CaRh<sub>3</sub>ZnGa [P-6m2] | r2SCAN meta-GGA | CIE 1976 lightness: 84 | a* coordinate in CIELAB color space: 1 | yellowness (b*): 7 | chroma in the CIE L*a*b* colour space: 7
RhCu<sub>2</sub>Al [P4mm] | optB88-vdW | heat of formation: -0.4 eV atom⁻¹
Rb<sub>3</sub>SnF<sub>7</sub> [Cm] | r2SCAN meta-GGA | average QTAIM atomic volume of Rb: 26.5 Å3 | average QTAIM atomic volume of Sn: 9.1 Å3 | average QTAIM atomic volume of F: 16.3 Å3
lanthanum disilicate (La<sub>2</sub>Si<sub>2</sub>O<sub>7</sub>) [P1], at 600 K | r2SCAN meta-GGA | frequency ω at which the normalized cumulative κ<sub>L</sub> of 100 nm grains reaches 50%: 65 cm-1 | frequency ω at which the normalized cumulative κ<sub>L</sub> of 100 nm grains reaches 90%: 436 cm-1
copper containing dissolved chromium at 500 kelvin | r2SCAN meta-GGA | segregation free energy at grain boundaries (ΔF<sub>seg</sub>): -0.312 eV | strongest segregation energy: -0.399 eV | excess volume per solute atom: 3.88 Å3
GeSi [C2/m] | r2SCAN meta-GGA | Ge 4s orbital occupancy per atom: 1.3 | mean energy of the filled germanium 4s states measured from the valence band edge: -8.98 eV | Ge 4p orbital occupancy per atom: 2.8 | mean energy of the filled germanium 4p states measured from the valence band edge: -3.33 eV | Si 3p orbital occupancy per atom: 2.7 | mean energy of the filled silicon 3p states measured from the valence band edge: -3.55 eV
Ag<sub>3</sub>CmF<sub>7</sub> [Cm] | r2SCAN meta-GGA | magnitude of the Cm spin magnetic moment with spin-orbit coupling: 6.03 Bohr magnetons | total spin moment M<sub>spin</sub> with spin–orbit coupling (SOC): 5.87 μB per formula unit
3C-SiC [F-43m], B on Si's site next to C on Si's site | HSE06 hybrid DFT (remark: shallow levels aren't counted) | most positive stable charge state: 1 e | lowest charge at which the defect is stable: -1 e